Computed values

| Formula | Symmetry | Case | Functional | Remark | Result |
|---|---|---|---|---|---|
| SrGd₂O₄ | Pnma | - | r²SCAN | - | Pugh's ratio B/G 1.76; longitudinal speed of sound 5.07 km/s; shear sound velocity 2.88 km/s; average elastic wave velocity vm 3.20 km/s; ΘD 385 K; glass limit of κ_lat 0.98 W m⁻¹ K⁻¹ |
| Cs₂KBP₂ | C2/m | - | r2SCAN+rVV10 | - | Cs-projected ⟨ωph⟩ 51 cm^-1; K-projected ⟨ωph⟩ 113 cm^-1; B-projected ⟨ωph⟩ 554 cm^-1; P-projected ⟨ωph⟩ 212 cm^-1 |
| antimonene monolayer in contact with NbSe₂ | - | - | r2SCAN+rVV10 | - | ideal work of separation (unrelaxed) 0.320 J/m²; interface distance d 3.21 angstrom; work function Φ of the contact 5.80 eV; vacuum-level shift ΔE_vac upon sheet adsorption -0.926 eV |
| Fr₂CuF₆ | Fm3̄m | point defect O_{F}, 1 in every 24 substituted | r²SCAN | doubtful: the cells may differ in a second way, such as a distortion that only some of them made, so their differences needn't come from the stated change | density of states within about 0.4 eV of the Fermi energy 0.288 states/eV per atom |
| BaAuSeF(110) | Cmme | terminated by a half layer of Au, with BaSeF beneath | r²SCAN | - | change in distance of the outermost Au atoms from the slab midplane on relaxation -0.63 angstrom |
| Sr₂Pd₃AuGe₄ | P4̄m2 | - | r²SCAN | - | R at λ = 450 nm 45 %; R at λ = 550 nm 64 %; R at λ = 633 nm 69 %; R at λ = 650 nm 70 % |
| KAg(NO3)2 | C2/c | - | r2SCAN shifted to the HSE06 gap | - | refractive index (589 nm, 23° from c) 1.46; n (E ∥ b, λ = 589 nm) 1.78; refractive index at 589 nm in a direction 40° from the a axis 1.80 |
| V₄GaAl₄ | I4/mmm | - | r²SCAN | - | G-modulus 80.1 GPa; Young's modulus (Y) 193 GPa; Poisson's ratio 0.21; density ρ 4.79 g/cm3; K 110 GPa; universal anisotropy 0.40 |
| uranium trisilicide | Pm3̄m | - | RPBE | - | net spin moment 0.0 μ_B/atom |
| La₂CoIrO₆(010) | P2₁/c | terminated by a half layer of O, with a half layer of O and La beneath | r²SCAN | - | surface energy γ 1.4 J/m² |
| RbLiCrO4 | P63 | - | r²SCAN | - | electronic dielectric constant 2.69; vibrational part of the static dielectric constant 3.04; refractive index (RI) 1.64; birefringence 0.007; reflectivity below the band gap 0.059; electronic polarizability 9.86 Å³ per formula unit |
| GdGaGe₂O₇ | P2₁/c | - | r²SCAN | - | effective mass of electrons 0.37 m_0 |
| Li₆Zr₂O₇ | C2/c | - | r²SCAN | - | averaged Li self-IFC 65 N/m; averaged Zr self-IFC 397 N/m; averaged O self-IFC 180 N/m |
| cubic ScF₃(110) covered by tetragonal IrO₂(100) | - | - | r2SCAN+rVV10 | - | minimum distance across the interface d_min 2.00 angstrom; interface dipole barrier -1.38 eV |
| cubic TiRe(100) covered by hexagonal VB₂(101̄2) | - | - | r2SCAN+rVV10 | - | W_sep 6.54 J/m²; minimum distance across the interface d_min 2.19 angstrom; Φ(VB₂) − Φ(TiRe) -0.659 eV |
| Ag₃At₂Cl | Imm2 | - | r2SCAN+rVV10 | - | effective mass of electrons along the crystallographic b axis 0.14 m_0; c-axis electron effective mass 0.14 m_0; effective mass of electrons along the crystallographic a axis 0.15 m_0 |
| R-3m NaN3(01-12) on Pnma ScAlO3(001) | - | - | r2SCAN+rVV10 with HSE06 band edges | - | VBO (NaN₃ − ScAlO₃) -0.25 eV; CBO (NaN₃ − ScAlO₃) -1.55 eV |
| BaNiC2 | Amm2 | at 300 K | r²SCAN | - | size of cubic forces relative to harmonic forces in per cent for classical thermal motion 18; percent of heat-carrying phonon scattering due to four-phonon processes 6; off-diagonal contribution to lattice thermal conductivity in percent 0.00 |
| HfSnSi₂O₇ | C2 | - | r²SCAN | signs depend on the cell's orientation | piezoelectric stress coefficient e14 -2.61 C/m²; piezoelectric stress coefficient e16 1.31 C/m²; piezoelectric stress coefficient e21 -0.01 C/m²; piezoelectric stress coefficient e22 -0.20 C/m²; piezoelectric stress coefficient e23 -0.10 C/m²; piezoelectric stress coefficient e25 -0.26 C/m² |
| MgZnS₂ | Pna2₁ | - | r2SCAN, from the elastic constants | - | polycrystalline longitudinal sound velocity 5.84 km/s; vt (polycrystal) 2.94 km/s; elastic Debye temperature 354 K |
| MgHg₄S₅ | P6₃mc | - | HSE06 | - | calculated minimum direct band gap 0.881 eV; energy relative to the P3m1 ordering with 20% unlike pairs 0.136 meV atom⁻¹ |
| La₂ZnPdO₆ | P2₁/c | point defect Li_{Zn}, equilibrated with the crystal's decomposition phases | r2SCAN with HSE06 band edges | further charges may be stable | defect formation energy E^f for a mid-gap Fermi level 0.15 eV |
| Tl₃Mn₂VF₉ | P3̄m1 | - | r2SCAN with spin–orbit coupling | - | magnetic anisotropy constant K -0.033 MJ/m³; magnetic anisotropy energy (MAE) -0.015 meV per magnetic atom; magnetic polarization J (spin only) 0.15 T |
| CaMgCu2Si2 | P-3m1 | - | r²SCAN | - | single-crystal elastic constant C11 201 GPa; single-crystal elastic constant C12 46.4 GPa; single-crystal elastic constant C13 38.6 GPa; single-crystal elastic constant C33 109 GPa; single-crystal elastic constant C44 42.9 GPa; single-crystal elastic constant C14 8.4 GPa |
| tetragonal GeO₂(110) covered by monoclinic CoGe(100) | - | - | r2SCAN+rVV10 | this method failed a lab check: work of separation | W_sep 1.19 J/m² |
| C16H15N3 | P-1 | - | r2SCAN+rVV10 | - | mean atomic volume 9 Å³/atom |
| Co2TaGa | P63/mmc | - | r²SCAN | - | Co 3d projected DOS at the Fermi level (states/eV per Co atom) 0.30; Ta 5d projected DOS at the Fermi level (states/eV per Ta atom) 0.31; Ga 4s projected DOS at the Fermi level (states/eV per Ga atom) 0.008; Ga 4p projected DOS at the Fermi level (states/eV per Ga atom) 0.13 |
| C18H16FNO2S2 | P-1 | - | r2SCAN+rVV10 shifted to the HSE06 gap | - | n(0) 1.81; electronic dielectric constant 3.28; optical constant n at 589 nm 1.87; double refraction at long wavelengths 0.397; birefringence at a wavelength of 589 nm 0.465; Abbe number (νd) 19 |
| MgPtSc₂O₆ | R3̄ | for T = 600 K | r²SCAN | - | κL ∥ a (within one 100 nm grain) 4.3 W m⁻¹ K⁻¹; grain-interior phonon thermal conductivity parallel to b at 100 nm grain size 4.3 W m⁻¹ K⁻¹; intragranular κ_lat along the c axis (grain size 100 nm) 5.0 W m⁻¹ K⁻¹ |
| MgScGa | - | slab model of the (110) surface, roughly 9 angstroms thick | HSE12 | - | ionisation energy 4.3 eV |
| NbO(AsO₄) | P4/n | carriers: electrons | HSE06 with spin-orbit coupling where it matters, at 300 K | - | density of states effective mass for electrons mde with the HSE06 hybrid functional 1.16 m_0 |
| La₅Mg₄Sn | P4/mmm | - | r²SCAN | elastically unstable | single-crystal elastic constant C11 22.9 GPa; single-crystal elastic constant C12 43.2 GPa; single-crystal elastic constant C13 35.0 GPa; single-crystal elastic constant C33 41.8 GPa; single-crystal elastic constant C44 29.9 GPa; single-crystal elastic constant C66 28.9 GPa |